{"formula": "vanadium phosphide (VP)", "sg": "Pnma, no. 62", "expt.": "VP (P63/mmc): density 5 g/cm³ (specific gravity)", "xc": "r²SCAN", "energy above hull [meV/atom]": 39, "cohesive energy [eV/atom]": 4.91, "states at Fermi level [per eV per atom]": 0.36, "unenhanced Sommerfeld coefficient [mJ/(mol K²)]": 1.70, "density [g/cm³]": 5.02}
{"formula": "ScRh5Zn4", "sg": "P4/mmm", "xc": "r²SCAN", "energy above hull [meV/atom]": 33, "cohesive energy [eV/atom]": 4.29, "states at Fermi level [per eV per atom]": 0.41, "unenhanced Sommerfeld coefficient [mJ/(mol K²)]": 9.5, "density [g/cm³]": 9.81}
{"formula": "YMg3Pd2", "sg": "Immm", "xc": "r²SCAN", "energy above hull [meV/atom]": 71, "cohesive energy [eV/atom]": 3.45, "states at Fermi level [per eV per atom]": 0.46, "unenhanced Sommerfeld coefficient [mJ/(mol K²)]": 6.42, "density [g/cm³]": 5.01}
{"formula": "Li2US3", "sg": "C2/m, no. 12", "xc": "r²SCAN", "energy above hull [meV/atom]": 0.0, "cohesive energy [eV/atom]": 4.61, "states at Fermi level [per eV per atom]": 0.17, "unenhanced Sommerfeld coefficient [mJ/(mol K²)]": 2.34, "density [g/cm³]": 4.79, "formation energy with spin-orbit coupling [eV/atom]": -1.700}
{"formula": "Zr2NiSn", "sg": "P21/m, no. 11", "xc": "r²SCAN", "energy above hull [meV/atom]": 141, "cohesive energy [eV/atom]": 5.30, "states at Fermi level [per eV per atom]": 0.72, "unenhanced Sommerfeld coefficient [mJ/(mol K²)]": 6.80, "density [g/cm³]": 7.45, "formation energy with spin-orbit coupling [eV/atom]": -0.477}
{"formula": "Fe4AlGe", "sg": "Pmc21, no. 26", "xc": "r²SCAN", "energy above hull [meV/atom]": 49, "cohesive energy [eV/atom]": 4.45, "states at Fermi level [per eV per atom]": 0.43, "unenhanced Sommerfeld coefficient [mJ/(mol K²)]": 6.12, "density [g/cm³]": 7.20}
{"formula": "Pt6ZnGa", "sg": "P4/mmm, no. 123", "xc": "r²SCAN", "energy above hull [meV/atom]": 15, "cohesive energy [eV/atom]": 5.21, "states at Fermi level [per eV per atom]": 0.75, "unenhanced Sommerfeld coefficient [mJ/(mol K²)]": 14.16, "density [g/cm³]": 18.25, "formation energy with spin-orbit coupling [eV/atom]": -0.379}
{"formula": "La4Ag2AuIn", "sg": "R-3m", "xc": "r²SCAN", "energy above hull [meV/atom]": 13, "cohesive energy [eV/atom]": 3.93, "states at Fermi level [per eV per atom]": 0.81, "unenhanced Sommerfeld coefficient [mJ/(mol K²)]": 15.20, "density [g/cm³]": 7.95, "formation energy with spin-orbit coupling [eV/atom]": -0.524}